Computed values

DFT (r2SCAN) predicts that Rb3AmO4 in P2/c has an average QTAIM charge of Rb of 0.83 e, an average QTAIM charge of Am of 2.35 e and an average QTAIM charge of O of -1.21 e.

DFT (r2SCAN) gives Zn3Zr in Pm-3m a D_calc of 7.27 g/cm³, a cohesion energy of 2.81 eV atom⁻¹ and a Fermi-level density of states of 0.623 per eV per atom.

r2SCAN+rVV10 with HSE06 band edges predicts that tetragonal CuAlS2(110) covered by cubic BaO(100) has a valence-band edge of BaO above that of CuAlS2 of -0.508 eV and a conduction-band edge of BaO above that of CuAlS2 of -0.417 eV.

hybrid DFT (HSE06) gives Mo3SSe3Te2 in P3m1 (in the Zr3SSe3Te2 lattice) a net magnetization of 0.19 μB per atom.

MACE-MPA-0 (machine-learned potential) predicts that InRh2Ti2 in P4/mbm has a V/N of 16.4 Å³/atom.

hybrid DFT (HSE06) predicts that AlO12Ti3YZn3 in R-3 has a computed minimum vertical gap between the valence and conduction bands of 3.93 eV.

DFT (r2SCAN) predicts that GeZr2 in I4/mcm has a D_calc of 7.05 g/cm³, an energy relative to competing phases of -25 meV/atom, a cohesion energy of 5.89 eV atom⁻¹ and a Fermi-level density of states of 0.45 per eV per atom.

DD-RSH-CAM gives a Nb(Ti) center in ordered BaHf0.5Ti0.5O3 in P4mm (remark: further charges may be stable) a donor level (+/0) above Ev of 3.80 eV.

DFT (r2SCAN) gives Pt4Si4Ti3 in Immm a computed Eg^SOC of 0.00 eV.

DFT (r2SCAN) predicts that IrNi2Sb in P4/mmm has a modulus of the antimony nuclear quadrupole coupling e²Qq/h of 56.3 MHz and a highest NQR transition frequency for Sb of 16.9 MHz.

r2SCAN+rVV10 gives Fm-3m SrO(100) on P42/mnm MnF2(100) a work of interfacial separation of 0.540 J m-2, a shortest interatomic distance across the interface of 1.97 Å and an interface dipole potential step ΔV of -1.57 eV.

r2SCAN+rVV10 predicts that NaTl2InBr4 in P2/m has an average QTAIM charge of Na of 0.88 e, an average QTAIM charge of Tl of 0.66 e, an average QTAIM charge of In of 0.71 e and an average QTAIM charge of Br of -0.73 e.

DD-RSH-CAM predicts that OsTe2 in Pa-3 (on the HSE06 structure) has a computed minimum vertical gap between the valence and conduction bands of 0.64 eV.

DFT (r2SCAN) predicts that Au2Cu2Pd2Pt in C2/m has a Pt–Cu nearest-neighbor distance of 2.70 Å, a closest Pd–Pd contact distance of 2.71 Å and a closest Au–Au contact distance of 2.72 Å.

DFT (r2SCAN) predicts that a V(Cu)⁰ center (site 4 of 5) in Cu14InZn in P4/mmm (32-site supercell) has a density of states within about 0.4 eV of the Fermi energy of 0.292 states/eV per atom.

DFT (r2SCAN) gives Au8CaGa4 in I4/mmm a resistivity–mean free path product along the worst axis of 14.5 ×10⁻¹⁶ Ω m².

hybrid DFT (HSE06) predicts that Ac2HgO8Pu in P2/m has a computed band-gap energy of 1.76 eV.

r2SCAN + spin-orbit coupling predicts that holes in thallium bismuth ditelluride in R-3m (remark: The undoped crystal's own electrons and holes change the coefficient by 10 μV/K or more up to 10¹⁹ per cm³ at 300 K, up to 10¹⁹ at 600 K and up to 10²⁰ at 900 K, and the second set's often at heavier doping and lower temperature too. Those values, of which some even have their sign reversed, hang on the gap, and on giving electrons and holes the same relaxation time. r2SCAN usually makes a gap too narrow. HSE06 gives these bands a gap of 0.05 eV) has a maximum PF/τ at 300 K of 14 ×10¹⁰ W/(m K² s), a maximum PF/τ at 600 K of 50 ×10¹⁰ W/(m K² s) and a maximum PF/τ at 900 K of 93 ×10¹⁰ W/(m K² s).

r2SCAN+U+rVV10 gives Co3MnO8 in R-3m (at 300 K) a median velocity of phonons carrying heat along the best-conducting direction of 4.4 km s⁻¹ and a median τph (heat carriers, highest-κ direction) of 21 ps.

DFT (r2SCAN) gives Ca2HfH8 in Imm2 a per-atom electron population of the occupied Hf(5d) states of 3.1, a centroid of the occupied Hf 5d PDOS (E_VBM = 0) of -2.00 eV, a per-atom electron population of the occupied H(1s) states of 1.4 and a centroid of the occupied H 1s PDOS (E_VBM = 0) of -2.56 eV.

DFT (r2SCAN) predicts that BiCoZr in F-43m has an energy above hull (E_hull) of 0.0 meV/atom, a cohesion energy of 4.65 eV atom⁻¹, a D_calc of 10.09 g/cm³ and a ΔHf (incl. SOC) of -0.375 eV atom⁻¹.

DFT-LDA predicts that AsCl3Hg3 in Pm has a hole effective mass (harmonic mean over directions) of 0.102 m0.

r2SCAN+rVV10 with HSE06 band edges predicts that a C(Sb) center in ordered In0.75Al0.25Sb in P-43m (in the growth environment that most promotes this defect) has an energy of formation for net charge 0 with the electron chemical potential at the VBM of 3.02 eV and an energy of formation for net charge -1 with the electron chemical potential at the VBM of 3.05 eV.

DFT (r2SCAN) gives Ge3NiP4 in I-42m (evaluated at temperature T = 300 K) a cubic anharmonic force as a percentage of the harmonic force at classical thermal displacements of 16, a percentage of the inverse lifetime of heat-carrying phonons due to four-phonon collisions of 7 and a wave-like tunneling share of κL in percent of 0.00.

DFT-LDA predicts that the (110) surface plane of Fe2IrZr3 in P4/mmm (film 4.5 angstroms in thickness) (remark: doubtful: it includes the strain energy of another functional's geometry) has an E_surf of 2.17 J m-2.

DFT-LDA gives a Pb(In) center in barium indium oxide in C2/m (1 of 8 replaced) (remark: doubtful: it includes the strain energy of another functional's geometry) a substitution energy of 1.96 eV.

r2SCAN+rVV10 predicts that CeNaPo2 in R-3m has a V/N of 35.7 Å³/atom.

DFT (r2SCAN) predicts that Sr3SSe2 in P-3m1 has a frequency of the lowest Γ-point optical mode (negative values denote imaginary frequencies) of 79.66 cm-1, a mean high-frequency relative permittivity of 4.558, an orientationally averaged refractive index in the long-wavelength limit of 2.135 and a double refraction (ne − no) of -0.003.

DFT (r2SCAN) gives sarrabusite (Cl4CuO12Pb5Se4) an effective electron mass in the b direction of 4.8 m0.

DFT (PBEsol) gives ordered Ba0.25Sr0.75ZnIn in Pm a frequency of the lowest Γ-point optical mode (negative values denote imaginary frequencies) of 49.35 cm-1.

AM05 predicts that Ga3Ge2Ti3Zn in P-62m has an enthalpy of formation of -0.33 eV atom⁻¹.

HSE06 + spin-orbit coupling predicts that the junction between AlAsP (P fraction 0.6875) and Ge grown on Ge(110) (remark: this method failed a lab check: barrier for electrons) has a conduction-band edge of Ge above that of AlAs0.3125P0.6875 of 0.186 eV.